Computed values

r²SCAN run on hexagonal Th₆CoTl₂ (space group P6̄2m, no. 189) finished: width of the hyperbolic frequency range = 0.00 eV, mean interband ε″ (800–2500 nm) = 65
r²SCAN run on tetragonal SrIrPtAl₂ (space group P4/nmm, no. 129) finished: width of the hyperbolic frequency range = 0.00 eV, mean interband ε″ (800–2500 nm) = 29
r²SCAN run on PdCu5Zn2 (space group Pbam) finished: width of the hyperbolic frequency range = 0.00 eV, mean interband ε″ (800–2500 nm) = 41
r²SCAN run on Y2RuF2 (space group I4/mmm) finished: width of the hyperbolic frequency range = 0.30 eV, mean interband ε″ (800–2500 nm) = 9.4
r²SCAN run on tetragonal CuZn₄Ga (space group I4/mcm, no. 140) finished: width of the hyperbolic frequency range = 0.00 eV, mean interband ε″ (800–2500 nm) = 60
r²SCAN run on tetragonal CeNiSi (space group I4₁md, no. 109) finished: width of the hyperbolic frequency range = 0.00 eV, mean interband ε″ (800–2500 nm) = 40
r²SCAN run on rhombohedral Sr₂MgRhZn₆ (space group R3̄m, no. 166) finished: width of the hyperbolic frequency range = 0.00 eV, mean interband ε″ (800–2500 nm) = 51
r²SCAN run on orthorhombic PdPt₃Zn₇ (space group Cmcm, no. 63) finished: width of the hyperbolic frequency range = 0.00 eV, mean interband ε″ (800–2500 nm) = 45
r²SCAN+rVV10 run on monoclinic Sr₂Au₂Bi₃ (space group C2/m, no. 12) finished: width of the hyperbolic frequency range = 0.00 eV, mean interband ε″ (800–2500 nm) = 36
r²SCAN run on orthorhombic Mg₅Pd₂Ag (space group Pbam, no. 55) finished: width of the hyperbolic frequency range = 0.00 eV, mean interband ε″ (800–2500 nm) = 31
r²SCAN run on Mg3Pd2CuIn3 (space group P-62m) finished: width of the hyperbolic frequency range = 0.00 eV, mean interband ε″ (800–2500 nm) = 50
r²SCAN run on monoclinic La₆C₂NSe₃ (space group C2/m, no. 12) finished: width of the hyperbolic frequency range = 0.00 eV, mean interband ε″ (800–2500 nm) = 1.9